formula; theory; remark; electron injection barrier [eV]; hole injection barrier [eV]
Si₃Ge covered by a-Mg₀.₆Hf₀.₄O₁.₄; r²SCAN with hybrid band edges; "a learned potential made the glass; this method failed its lab check"; 2.168; 3.132